Calculated properties

| Crystal | Space group | System | Method | Result |
|---|---|---|---|---|
| intermetallic BaVAg6 | C2/m | - | r²SCAN | net magnetization 0.00 μB/atom |
| Si2GeSn | R3m | +2.4% biaxial strain in the (0001) plane, other dimensions held | AM05 | calculated E_gap 0.00 eV |
| BaTl2O | P4/nmm | (001) surface | r²SCAN | E_surf 0.20 J m-2 |
| lanthanum rhodium indium silicide (LaRhIn4Si2) | P4/mmm | - | r2SCAN+SOC | formation energy -0.41 eV atom⁻¹ |